Computed values

[r2SCAN+U] Sr2CuRh3O8 [Cm, No. 8]: volume of the unit cell (28 atoms) = 380.2 Å³
[HSE] Sc3In2Ga [P4/mmm, No. 123]: volume of the unit cell = 126.7 Å³, number of formula units Z = 1
[PET-OMAD-S (machine-learned potential)] LaPdZnSi2 [I-4m2, No. 119]: volume of the unit cell (10 atoms) = 176.8 Å³, volume per atom = 17.68 Å³
[PBE+U] Mg3Cr2O7 [Cmcm]: volume of the unit cell (48 atoms) = 494.4 Å³
[GGA-PBEsol] Cu2GaAlO2Se2 [C2, No. 5]: volume of the unit cell = 251.1 Å³, number of formula units Z = 2
[r²SCAN] Y4AlSn3 [Pmm2]: volume of the unit cell = 215.8 Å³, number of atoms in the cell = 8
[vdW-DF2] CrFeI4 [Cm, No. 8]: volume of the unit cell (Z = 2) = 428.9 Å³
[HSEsol] ZnTaO3 [P-1, No. 2]: volume of the unit cell = 134.6 Å³, number of formula units Z = 2